PaTcSiH2 (Cmcm) | DFT-r2SCAN | mean Bader basin volume (Pa) 18.3 Å³ | mean Bader basin volume (Tc) 15.8 Å³ | mean Bader basin volume (Si) 16.3 Å³ | mean Bader basin volume (H) 4.4 Å³
Ga2TeS2 (Cc) | DFT-r2SCAN | mean Bader basin volume (Ga) 14.3 Å³ | mean Bader basin volume (Te) 39.5 Å³ | mean Bader basin volume (S) 28.7 Å³
ErHg (Pm-3m) | DFT-r2SCAN | mean Bader basin volume (Er) 17.3 Å³ | mean Bader basin volume (Hg) 31.5 Å³
Rh2S3 (R-3) | DFT-r2SCAN | mean Bader basin volume (Rh) 14.2 Å³ | mean Bader basin volume (S) 19.5 Å³
MoGa12Al6 (R-3) | DFT-r2SCAN | mean Bader basin volume (Mo) 22.0 Å³ | mean Bader basin volume (Ga) 20.1 Å³ | mean Bader basin volume (Al) 12.0 Å³
C11H10Cl2N2 (Cc) | r2SCAN+rVV10 | mean Bader basin volume (C) 9.6 Å³ | mean Bader basin volume (H) 5.8 Å³ | mean Bader basin volume (N) 14.5 Å³ | mean Bader basin volume (Cl) 29.7 Å³
C9H9BN6O3 (P63/m) | r2SCAN+rVV10 | mean Bader basin volume (C) 9.3 Å³ | mean Bader basin volume (H) 5.0 Å³ | mean Bader basin volume (B) 1.5 Å³ | mean Bader basin volume (O) 17.2 Å³ | mean Bader basin volume (N) 13.0 Å³
La2MgIr3P4 (P-4m2) | DFT-r2SCAN | mean Bader basin volume (La) 20.0 Å³ | mean Bader basin volume (Mg) 5.5 Å³ | mean Bader basin volume (Ir) 20.4 Å³ | mean Bader basin volume (P) 17.6 Å³
Sr3Pd2Ag (Pnma) | DFT-r2SCAN | mean Bader basin volume (Sr) 22.4 Å³ | mean Bader basin volume (Pd) 39.3 Å³ | mean Bader basin volume (Ag) 28.5 Å³
Ba3HfP3 (P21/c) | r2SCAN+rVV10 | mean Bader basin volume (Ba) 30.1 Å³ | mean Bader basin volume (Hf) 17.3 Å³ | mean Bader basin volume (P) 39.3 Å³
C14 Laves phase ZrRe2 | DFT-r2SCAN | mean Bader basin volume (Zr) 13.4 Å³ | mean Bader basin volume (Re) 19.4 Å³
high-temperature monoclinic bismuth phosphate | DFT-r2SCAN | mean Bader basin volume (Bi) 17.9 Å³ | mean Bader basin volume (P) 2.8 Å³ | mean Bader basin volume (O) 15.2 Å³
Ca2LaCu2GaO7 (P1) | r2SCAN+U | mean Bader basin volume (Ca) 12.0 Å³ | mean Bader basin volume (La) 17.6 Å³ | mean Bader basin volume (Cu) 9.9 Å³ | mean Bader basin volume (Ga) 9.2 Å³ | mean Bader basin volume (O) 13.6 Å³
CaMgIn (Pnma) | DFT-r2SCAN | mean Bader basin volume (Ca) 16.6 Å³ | mean Bader basin volume (Mg) 10.9 Å³ | mean Bader basin volume (In) 55.1 Å³
Pt6GaSi (I-42m) | DFT-r2SCAN | mean Bader basin volume (Pt) 16.8 Å³ | mean Bader basin volume (Ga) 9.9 Å³ | mean Bader basin volume (Si) 8.1 Å³
Pt2Au (I4/mmm) | DFT-r2SCAN | mean Bader basin volume (Pt) 15.9 Å³ | mean Bader basin volume (Au) 16.1 Å³